Computed values

trigonal NaMgRuCl6 [P-31c] by r2SCAN => mean Bader effective charge QB of Na 0.89 e, mean Bader effective charge QB of Mg 1.74 e, mean Bader effective charge QB of Ru 1.24 e, mean Bader effective charge QB of Cl -0.64 e
BaHo2Te4 [Pnma] by r2SCAN+rVV10 => barium 5p occupation number per atom 6.0, occupied Ba 5p band centre relative to the VBM -13.34 eV, holmium 5d occupation number per atom 1.9, tellurium 5s occupation number per atom 1.7, occupied Te 5s band centre relative to the VBM -10.43 eV, tellurium 5p occupation number per atom 4.8
C16H15Cl2NO2S [P-1] by r2SCAN+rVV10 => C–H nearest-neighbor distance 1.08 Å, nearest-neighbour spacing d(C–C) 1.33 Å, C–N nearest-neighbor distance 1.39 Å, O–S nearest-neighbor distance 1.43 Å, C–Cl nearest-neighbor distance 1.71 Å
glassy SiC0.613 (mass density 2.280 g cm⁻³) by r2SCAN+rVV10 (remark: a learned potential made the glass) => minimum thermal conductivity κ_min at 300 K from the Cahill model 1.3 W/m-K, Cahill–Pohl κ_min(T → ∞) 1.6 W/m-K, longitudinal sound velocity 8.19 km s⁻¹, transverse acoustic velocity 5.24 km s⁻¹
BaCa2MgSi2O8 [P-3], O 1s core level by HSE06 => VBM-referenced binding energy (BE) 526.93 eV
L10 AgPd, m/n superlattice, m = 1, n = 1 by AM05 => density of states within about 0.4 eV of the Fermi energy 0.579 states/eV per atom, direction-averaged Drude plasma frequency 6.872 eV, unscreened plasma energy in the basal plane 7.064 eV, unscreened plasma frequency along c 6.471 eV, ρ × λ (directional average) 9.265 10⁻¹⁶ Ω m², basal-plane ρλ 8.384 10⁻¹⁶ Ω m²
N3Cl [Cmc21], at 1 GPa by rev-vdW-DF2 (remark: doubtful) => hole effective mass (harmonic mean over directions) 5.922 m_0
MoMn2C [Pnma], double counting: fixed, bands: r2scan, kelvin: 600 by r2SCAN+DMFT at 600 K with a fixed double counting, paramagnetic => DMFT gap in the paramagnetic phase 0.0 eV, largest long-time local moment (z component, paramagnetic DMFT) 0.57 μ_B, max. local √⟨m_z²⟩ (DMFT) 2.09 μ_B
HfZr2VN4 [P3m1] by r2SCAN => ρ 8.755 g/cm^3, mean NN distance 2.212 Å, a 3.079 Å, length of lattice vector c 10.81 Å, mean distance d_avg of the 6 nearest atoms from the V site 2.157 Å
orthorhombic CaSc2S4 [Pnma], scandium-site vacancy, 4c position, (x, y, z) = (0.06, 0.25, 0.39), growth chemical potentials minimizing the defect's E_form by r2SCAN with HSE06 band edges (remark: further charges may be stable) => formation energy (EF = Eg/2) 1.71 eV
Al4P3As [R3m], at 8 GPa by LAK => mean atomic volume 19.8 Å^3/atom
cubic Mo3Fe3CH2 [Fd-3m], double counting: fixed, bands: r2scan, kelvin: 300 by r2SCAN+DMFT at 300 K with a fixed double counting, paramagnetic => DMFT gap in the paramagnetic phase 0.0 eV, largest long-time local moment (z component, paramagnetic DMFT) 0.56 μ_B, max. local √⟨m_z²⟩ (DMFT) 2.00 μ_B
Fe3PtN [Pm-3m] by r2SCAN => mean Bader effective charge QB of Fe 0.88 e, mean Bader effective charge QB of Pt -1.13 e, mean Bader effective charge QB of N -1.52 e
rhombohedral CaMgCu17 [R3m] by r2SCAN => main component Vzz of the EFG tensor at Ca 1.30 ×10²¹ V/m², asymmetry parameter of the electric field gradient at Ca 0.00, absolute value of the nuclear quadrupole coupling constant of calcium 1.28 MHz, highest Ca NQR frequency 0.275 MHz, main component Vzz of the EFG tensor at Mg 0.44 ×10²¹ V/m², asymmetry parameter of the electric field gradient at Mg 0.00
hexagonal TiIrGe [P-6m2], -0.75% uniaxial deformation along [0001] by HSE06 (remark: without LO-TO splitting) => highest Γ-point phonon frequency 267 cm^-1
CsAuBr2 [C2/m] by optB88-vdW => calculated VBM–CBM gap 2.99 eV